Simulation summary

Task: estimate the optB88-vdW result for ordered W0.125Mo0.875 in I4/mmm, #139.
Answer: unit cell volume (16 atoms) 253.7 Å³

Task: estimate the DFT (PBEsol) result for intermetallic Re2AuGa in P4/mmm, #123.
Answer: conventional cell volume 59.54 Å³ and number of formula units Z 1

Task: estimate the r2SCAN+SOC result for NbRhAs2 in Pnma.
Answer: unit cell volume 261.0 Å³ and number of formula units Z 4

Q: What does DFT (PBEsol) give for intermetallic TaMn2Co3 in Cmmm, #65?
A: The cell volume is 293.4 Å³ and the number of atoms in the cell is 24.